1. MgZr6O12 (R-3): r2SCAN meta-GGA cell volume V (hexagonal axes, Z = 3) 669.2 Å³